{"formula": "MgZnCd2Te4", "sg": "Cm", "case": "+3% biaxial strain in the (010) plane", "xc": "DFT-PBEsol", "remark": "doubtful", "ε∞ (isotropic average)": 8.166, "long-wavelength refractive index n∞ averaged over polarisation directions": 2.858}
{"formula": "B3 MgSe", "xc": "DFT-PBEsol", "ε∞ (isotropic average)": 4.730, "long-wavelength refractive index n∞ averaged over polarisation directions": 2.175, "refractive index difference ne − no": 0.000, "lab value": "MgSe (phase not stated): refractive index = 2.42 (at 589 nm); MgSe (rock-salt, Fm-3m): electronic permittivity = 5.95"}
{"formula": "Fr2Tl2I3Br", "sg": "Pm", "xc": "DFT-PBEsol", "ε∞ (isotropic average)": 4.025, "long-wavelength refractive index n∞ averaged over polarisation directions": 2.006}
{"formula": "Zn3CdO2S2", "sg": "C2", "xc": "DFT-PBEsol", "remark": "doubtful", "ε∞ (isotropic average)": 6.356, "long-wavelength refractive index n∞ averaged over polarisation directions": 2.521}